Computed values

Ir2 Mn1 Mo1 in P4/mmm
functional: DFT (r2SCAN)
ħω_p (intraband, unscreened): 5.92 eV
lowest of the three principal unscreened plasma energies: 5.82 eV
total solar absorptance of an opaque surface: 36 %
luminous transmittance T_lum for a 10 nm thin film: 8 %
width of the hyperbolic region: 0.00 eV
average imaginary part of the interband relative permittivity (800–2500 nm): 34

N1 Zr3 in R-3c
functional: DFT (r2SCAN)
formation energy from the elements: -1.02 eV/atom

F6 K2 Sn1 Zn1 in R-3
functional: DFT (r2SCAN)
CBM effective mass: 0.94 m_0

Al1 Ca1 N1 O1 in Pmc21
functional: DFT (PBEsol)
minimum optical phonon frequency ω_min at the Γ point (imaginary modes negative): 125.7 cm⁻¹
ε_∞ (isotropic average): 4.280
zero-frequency electronic refractive index (directional average): 2.069

Cu2 La2 O2 S1 Se1 in P4mm
functional: DFT (r2SCAN)
E_hull: 1 meV atom⁻¹
energy of cohesion: 5.60 eV/atom
density ρ: 6.49 g/cm3

Ta2C (tantalum hemicarbide) in Pnnm
functional: DFT (r2SCAN)
density of states at the Fermi level with spin-orbit coupling: 0.19 per eV per atom
atomisation energy per atom including spin-orbit effects: 8.21 eV/atom
measured: Ta2C (hexagonal): cohesive energy = 8.58 eV per atom (atomization energy from thermochemical data at 298 K)

C12H4Br4O2 in P21/c
functional: r2SCAN+rVV10
electric field gradient V_zz at O: -17.9 ×10²¹ V/m²
asymmetry parameter η of the O EFG tensor: 0.17
magnitude of C_Q(O): 11.1 MHz
maximum oxygen nuclear quadrupole resonance (NQR) frequency: 3.31 MHz

C4H6O2 in P21/c, at p = 6 GPa
functional: PBEsol+D3(BJ)
computed band-gap energy: 4.66 eV